Simulation summary

Stillinger-Weber (force field) gives tetragonal Cd5 S4 Te1 (I-4m2, no. 119) a unit cell volume of 529.4 Å³ and a number of atoms in the cell of 20.
r²SCAN predicts that hexagonal Ge1 Nb1 Ru1 (P-6m2, no. 187) has a unit cell volume (Z = 1) of 46.05 Å³ and a volume per atom of 15.35 Å³.
PBEsol predicts that cubic Fe1 Mn2 Zn1 (F-43m, no. 216) (remark: doubtful) has a unit cell volume of 183.0 Å³, a number of formula units Z of 4 and a volume per atom of 11.44 Å³.
r²SCAN gives trigonal catangasite (Ca3Ga3TaSi2O14) (P321, no. 150) a unit cell volume (Z = 1) of 283.1 Å³ and a volume per atom of 12.31 Å³.
HSE06 gives zinc-blende aluminium antimonide a unit cell volume (Z = 4) of 235.3 Å³ and a volume per atom of 29.41 Å³.
r2SCAN+U+rVV10 predicts that monoclinic Fe1 Nb2 O7 (C2/c, no. 15) has a unit cell volume (Z = 4) of 450.4 Å³.
PBEsol gives BaSrHf2O6 (Amm2) a unit cell volume of 279.9 Å³ and a number of formula units Z of 2.
r²SCAN predicts that CdGa4As4Se (R3m) has a unit cell volume (hexagonal axes) of 714.2 Å³, a number of atoms in the cell of 30 and a volume per atom of 23.81 Å³.
r2SCANh gives rhombohedral mercury titanate (HgTiO3) (R3c, no. 161) a unit cell volume (hexagonal axes) of 342.3 Å³ and a number of atoms in the cell of 30.
r2SCAN0 gives NaLi(BF4)2 (Ima2) a unit cell volume of 533.3 Å³ and a number of atoms in the cell of 48.
LDA predicts that orthorhombic Ge1 Mo2 Si1 (Cmmm, no. 65) has a unit cell volume of 116.1 Å³ and a number of atoms in the cell of 8.
PBEsol predicts that cubic Cl6 Cu1 Rb2 Sb1 (Fm-3m, no. 225) has a unit cell volume of 1057 Å³ and a number of atoms in the cell of 40.
PBEsol gives ScAu2Sn (I4/mmm) a unit cell volume (Z = 2) of 153.3 Å³.
r²SCAN gives rhombohedral As1 N30 Pm31 (R-3, no. 148) a unit cell volume (hexagonal axes) of 3138 Å³ and a number of formula units Z of 3.
PBEsol gives monoclinic Al2 Ga2 N3 P1 (Cm, no. 8) a unit cell volume (16 atoms) of 207.4 Å³.
WC predicts that trigonal Mg1 Pb1 S1 Se1 (P3m1, no. 156) has a unit cell volume (Z = 1) of 120.4 Å³.
r2SCAN+D3(BJ) gives orthorhombic Al1 In3 N4 (Amm2, no. 38) a unit cell volume (16 atoms) of 234.5 Å³ and a volume per atom of 14.66 Å³.
PBEsol predicts that Pb3Te2Br2 (C2/m) has a unit cell volume of 508.1 Å³ and a number of formula units Z of 2.
PET-OMAD-S (machine-learned potential) gives tetragonal Al3 As2 Sb1 (I-4m2, no. 119) a unit cell volume of 298.3 Å³ and a number of formula units Z of 2.
r2SCAN+rVV10 gives CaY2Se4 (Cmcm) a unit cell volume of 745.6 Å³ and a number of formula units Z of 4.
PET-MAD-S 1.6 (machine-learned potential) predicts that rock-salt lead(II) telluride has a unit cell volume of 281.2 Å³, a number of atoms in the cell of 8 and a volume per atom of 35.16 Å³.
r²SCAN predicts that La2MgO2 (I4/mmm) has a unit cell volume of 255.5 Å³ and a number of formula units Z of 2.
PET-MAD-S 1.6+D3(BJ) (machine-learned potential) gives Li2LaBiSe4 (P2/m) a unit cell volume (Z = 1) of 194.4 Å³ and a volume per atom of 24.30 Å³.
LDA gives hexagonal La1 Si1 Zn1 (P-6m2, no. 187) a unit cell volume of 63.81 Å³, a number of formula units Z of 1 and a volume per atom of 21.27 Å³.